BaLaInO4 in Pca2_1; r2SCAN meta-GGA; effective mass of electrons along the crystallographic b axis: 0.41 m₀; m_e* along c: 0.45 m₀; electron mass parallel to the a-axis: 0.73 m₀
Ce2PrPm3N6 in C2/m; HSE06 hybrid DFT (remark: 4f levels left out); calculated bandgap energy: 0.00 eV
YAu2(SO4)4 in C2/m; r2SCAN meta-GGA; total spin moment M_spin with spin–orbit coupling (SOC): 0.98 μB per formula unit
P6_3mc GaN(11-20)/I4_1/a SrZnF4(001) interface; r²SCAN+rVV10; work of separation per unit area: 1.89 J/m^2; shortest interfacial contact distance: 1.92 Å; interface dipole potential: 0.10 eV
Y3O3S in R-3; r2SCAN meta-GGA; electron count per formula unit in the interstitial region: 0.31
In2S3 in Cc; HSE06+D3; net spin moment: 0.00 μ_B/atom
Mn3Co in P4/mmm; r2SCAN meta-GGA; mean interband ε″ (800–2500 nm): 23
monoclinic ZrO2, complex formed by a C-on-O substitution and a C-on-O substitution; r2SCAN meta-GGA (remark: C_O–C_O(+6) may not be converged; a level of C_O–C_O may be missing); trap level E_t − E_v (+6/+4): 0.88 eV